Crystal, Symmetry, Case, Method, Remark, Result
CdZnTe2, "R3m, #160", point defect Li_Cd, r²SCAN+rVV10 with HSE06 band edges, -, (0/−) charge transition level above the VBM 0.06 eV; (0/−) charge transition level below the CBM 1.62 eV
hexagonal Laves phase GdRu2, -, -, B3LYP, -, volume per atom 18.6 Å³ per atom
C14H18Br2N2O2, "P2_1/c, #14", -, HSE06, -, calculated energy gap 3.72 eV
CaAgAl6, P4/mmm, "Ga substituting for Al (4-fold site), 1 in 24", LDA, doubtful: it includes the strain energy of another functional's geometry, substitution energy E_sub 0.01 eV